{"formula": "monoclinic AgAuS4", "sg": "P2/c, No. 13", "xc": "DFT-r2SCAN", "phonon entropy S_ph(50 K) [J/(mol K)]": 31.8, "phonon entropy S_ph(100 K) [J/(mol K)]": 76.8, "phonon entropy S_ph(200 K) [J/(mol K)]": 148.8, "phonon entropy S_ph(298 K) [J/(mol K)]": 199.8, "phonon entropy S_ph(600 K) [J/(mol K)]": 298.8, "phonon entropy S_ph(1000 K) [J/(mol K)]": 373.8}
{"formula": "SrLaI2Br2", "sg": "C2/c", "xc": "r2SCAN+rVV10", "ΔE_hull [meV per atom]": 5, "atomisation energy per atom [eV atom⁻¹]": 4.04, "DOS at E_F [per eV per atom]": 0.10, "bare Sommerfeld coefficient [mJ/(mol K²)]": 1.32, "volumetric mass density [g/cm³]": 5.07, "DFT+SOC formation energy [eV atom⁻¹]": -2.025}
{"formula": "tetragonal FeMn6N2Zn", "sg": "P4/mmm, No. 123", "xc": "r2SCAN, harmonic, at constant volume", "r2SCAN harmonic phonon heat capacity at 298 K [J/(mol K)]": 212}
{"formula": "monoclinic Bi2In5", "sg": "C2/m, No. 12", "xc": "r2SCAN+rVV10", "ΔE_hull [meV per atom]": 63, "atomisation energy per atom [eV atom⁻¹]": 2.58, "DOS at E_F [per eV per atom]": 0.49, "bare Sommerfeld coefficient [mJ/(mol K²)]": 8.12, "volumetric mass density [g/cm³]": 8.36, "DFT+SOC formation energy [eV atom⁻¹]": 0.035}
{"formula": "trigonal Al2O9Sr3V", "sg": "P-3m1, No. 164", "xc": "DFT-r2SCAN", "ΔE_hull [meV per atom]": 87, "atomisation energy per atom [eV atom⁻¹]": 5.89, "DOS at E_F [per eV per atom]": 0.22, "bare Sommerfeld coefficient [mJ/(mol K²)]": 7.7, "volumetric mass density [g/cm³]": 5.17}
{"formula": "orthorhombic CdMg3O4", "sg": "Pmmm, No. 47", "xc": "DFT-r2SCAN", "phonon entropy S_ph(50 K) [J/(mol K)]": 4.8, "phonon entropy S_ph(100 K) [J/(mol K)]": 26.4, "phonon entropy S_ph(200 K) [J/(mol K)]": 88.8, "phonon entropy S_ph(298 K) [J/(mol K)]": 145.6, "phonon entropy S_ph(600 K) [J/(mol K)]": 268.8, "phonon entropy S_ph(1000 K) [J/(mol K)]": 367.2}
{"formula": "trigonal N3RuZr2", "sg": "P-3m1, No. 164", "xc": "PBEsol+DMFT", "electronic specific heat coefficient C_el/T [mJ/(mol K²)]": 5.046}
{"formula": "triclinic Er2Mo2O7", "sg": "P1, No. 1", "xc": "r2SCAN+U, quasi-harmonic to first order, at constant pressure, with the electrons' part, if any", "heat capacity at constant pressure at 300 K (r2SCAN+U) [J/(mol K)]": 214}
{"formula": "tetragonal Ga2MgPd4Sc", "sg": "P4/mmm, No. 123", "xc": "DFT-r2SCAN", "ΔE_hull [meV per atom]": 11, "atomisation energy per atom [eV atom⁻¹]": 4.26, "DOS at E_F [per eV per atom]": 0.47, "bare Sommerfeld coefficient [mJ/(mol K²)]": 8.80, "volumetric mass density [g/cm³]": 8.54}
{"formula": "ZrTa2Ga4", "sg": "I4/mmm", "xc": "DFT-r2SCAN", "ΔE_hull [meV per atom]": 39, "atomisation energy per atom [eV atom⁻¹]": 5.13, "DOS at E_F [per eV per atom]": 0.21, "bare Sommerfeld coefficient [mJ/(mol K²)]": 3.36, "volumetric mass density [g/cm³]": 10.26, "DFT+SOC formation energy [eV atom⁻¹]": -0.428}
{"formula": "rhombohedral KScSeTe", "sg": "R3m, No. 160", "xc": "r2SCAN+rVV10", "phonon entropy S_ph(50 K) [J/(mol K)]": 18.4, "phonon entropy S_ph(100 K) [J/(mol K)]": 57.6, "phonon entropy S_ph(200 K) [J/(mol K)]": 115.6, "phonon entropy S_ph(298 K) [J/(mol K)]": 153.2, "phonon entropy S_ph(600 K) [J/(mol K)]": 221.2, "phonon entropy S_ph(1000 K) [J/(mol K)]": 272.0}
{"formula": "monoclinic Au3Pd6Zn", "sg": "P21/m, No. 11", "xc": "DFT-r2SCAN", "ΔE_hull [meV per atom]": 14, "atomisation energy per atom [eV atom⁻¹]": 3.83, "DOS at E_F [per eV per atom]": 0.67, "bare Sommerfeld coefficient [mJ/(mol K²)]": 15.7, "volumetric mass density [g/cm³]": 13.86, "DFT+SOC formation energy [eV atom⁻¹]": -0.203}
{"formula": "Nb2WO7F", "sg": "Cmmm", "xc": "r2SCAN+U", "ΔE_hull [meV per atom]": 30, "DOS at E_F [per eV per atom]": 0.16, "bare Sommerfeld coefficient [mJ/(mol K²)]": 4.3, "volumetric mass density [g/cm³]": 6.34, "DOS(E_F) (with SOC) [per eV per atom]": 0.18}
{"formula": "Os4Te3Se5", "sg": "Pm", "xc": "r2SCAN+rVV10, harmonic, at constant volume", "r2SCAN harmonic phonon heat capacity at 298 K [J/(mol K)]": 280}
{"formula": "V2WMn2", "sg": "R-3m", "xc": "PBEsol+DMFT", "electronic specific heat coefficient C_el/T [mJ/(mol K²)]": 16.535}
{"formula": "Ca2MgPAs", "sg": "Cmc21", "xc": "PET-OMAD-S (machine-learned potential)", "softest optical mode frequency at q = 0 (negative if unstable) [cm-1]": 95.22, "average linear thermal expansion coefficient at 300 K [×10⁻⁶ K⁻¹]": 12.74, "thermodynamic Grüneisen parameter γ_th at 300 K": 1.099, "C_p at 300 K [J/(mol K)]": 117.00, "entropy at 298.15 K [J/(mol K)]": 153.00}
{"formula": "tetragonal Fe4Hf4Si7", "sg": "I4/mmm, No. 139", "xc": "DFT-r2SCAN", "ΔE_hull [meV per atom]": 0.0, "atomisation energy per atom [eV atom⁻¹]": 5.76, "DOS at E_F [per eV per atom]": 0.35, "bare Sommerfeld coefficient [mJ/(mol K²)]": 12.3, "volumetric mass density [g/cm³]": 8.98, "DFT+SOC formation energy [eV atom⁻¹]": -0.637}
{"formula": "monoclinic Co2Pt2Rh", "sg": "C2/m, No. 12", "xc": "PBEsol+DMFT", "electronic specific heat coefficient C_el/T [mJ/(mol K²)]": 73.45}
{"formula": "cubic AuBaSr3", "sg": "Pm-3m, No. 221", "xc": "DFT-r2SCAN", "ΔE_hull [meV per atom]": 8, "atomisation energy per atom [eV atom⁻¹]": 2.53, "DOS at E_F [per eV per atom]": 0.79, "bare Sommerfeld coefficient [mJ/(mol K²)]": 9.30, "volumetric mass density [g/cm³]": 4.05, "DFT+SOC formation energy [eV atom⁻¹]": -0.360}
{"formula": "cubic Cs4F12KMg3", "sg": "Im-3m, No. 229", "xc": "DFT-r2SCAN", "ΔE_hull [meV per atom]": 71, "atomisation energy per atom [eV atom⁻¹]": 4.14, "DOS at E_F [per eV per atom]": 0.89, "bare Sommerfeld coefficient [mJ/(mol K²)]": 42.0, "volumetric mass density [g/cm³]": 4.35}
{"formula": "trigonal CrDyO6Te", "sg": "P-31c, No. 163", "xc": "r2SCAN+U", "Cv (T = 50 K) [J/(mol K)]": 22.5, "Cv (T = 100 K) [J/(mol K)]": 59.4, "Cv (T = 200 K) [J/(mol K)]": 123.3, "Cv (T = 298 K) [J/(mol K)]": 162.9, "Cv (T = 600 K) [J/(mol K)]": 205.2, "Cv (T = 1000 K) [J/(mol K)]": 216.9}
{"formula": "La3RhSn", "sg": "Amm2", "xc": "DFT-r2SCAN", "ΔE_hull [meV per atom]": 65, "atomisation energy per atom [eV atom⁻¹]": 4.85, "DOS at E_F [per eV per atom]": 0.53, "bare Sommerfeld coefficient [mJ/(mol K²)]": 6.30, "volumetric mass density [g/cm³]": 6.88, "DFT+SOC formation energy [eV atom⁻¹]": -0.748}
{"formula": "monoclinic BaCl2·2H2O", "sg": "P21/c, No. 14", "xc": "DFT-r2SCAN", "Cv (T = 50 K) [J/(mol K)]": 44.1, "Cv (T = 100 K) [J/(mol K)]": 87.3, "Cv (T = 200 K) [J/(mol K)]": 126.0, "Cv (T = 298 K) [J/(mol K)]": 144.9, "Cv (T = 600 K) [J/(mol K)]": 171.0, "Cv (T = 1000 K) [J/(mol K)]": 187.2, "expt.": "heat capacity 37.3 cal/(mol K) for BaCl2(H2O)2 (273 to 307 K)"}
{"formula": "orthorhombic C3Hf2NV2", "sg": "Pmmm, No. 47", "case": "on the lattice of Hf2Ta2C3N", "xc": "PBEsol+DMFT", "electronic specific heat coefficient C_el/T [mJ/(mol K²)]": 10.184}
{"formula": "ZnAlSbTe", "sg": "R3m", "xc": "r2SCAN+rVV10, harmonic, at constant volume", "r2SCAN harmonic phonon heat capacity at 298 K [J/(mol K)]": 93.2}
{"formula": "tetragonal CrZnZr2", "sg": "P4/mmm, No. 123", "xc": "PBEsol+DMFT", "electronic specific heat coefficient C_el/T [mJ/(mol K²)]": 14.016}
{"formula": "Ca2PtNiN", "sg": "P4/mmm", "xc": "PBEsol+DMFT", "electronic specific heat coefficient C_el/T [mJ/(mol K²)]": 8.475}
{"formula": "tetragonal MnSbTi(100) slab", "sg": "P4/nmm, No. 129", "case": "6.1 Å film", "xc": "PBEsol+DMFT", "electronic specific heat coefficient C_el/T [mJ/(mol K²)]": 24.855}
{"formula": "orthorhombic NpSi", "sg": "Cmcm, No. 63", "xc": "DFT-r2SCAN", "atomisation energy per atom [eV atom⁻¹]": 5.11, "DOS at E_F [per eV per atom]": 0.70, "bare Sommerfeld coefficient [mJ/(mol K²)]": 3.32, "volumetric mass density [g/cm³]": 9.80, "DFT+SOC formation energy [eV atom⁻¹]": -0.555}
{"formula": "BaCaAg2Zn2", "sg": "P-3m1", "xc": "DFT-r2SCAN", "ΔE_hull [meV per atom]": 32, "atomisation energy per atom [eV atom⁻¹]": 2.41, "DOS at E_F [per eV per atom]": 0.60, "bare Sommerfeld coefficient [mJ/(mol K²)]": 8.52, "volumetric mass density [g/cm³]": 5.69}
{"formula": "Zr4VN4", "sg": "I4/m", "xc": "PBEsol+DMFT", "electronic specific heat coefficient C_el/T [mJ/(mol K²)]": 13.986}
{"formula": "orthorhombic Pt2Sr2Zn", "sg": "Immm, No. 71", "xc": "DFT-r2SCAN", "ΔE_hull [meV per atom]": 0.0, "atomisation energy per atom [eV atom⁻¹]": 4.12, "DOS at E_F [per eV per atom]": 0.43, "bare Sommerfeld coefficient [mJ/(mol K²)]": 5.10, "volumetric mass density [g/cm³]": 8.95, "DFT+SOC formation energy [eV atom⁻¹]": -0.805}